First-principles data

When Hf1 Pt2 S8 V1 (space group #10) is calculated with rMS-RPBEl, the magnetization M is 0.1 μ_B/atom.

When As1 Ge1 V6 (space group #200) is calculated with HLE17, the calculated bandgap is 0.0 eV.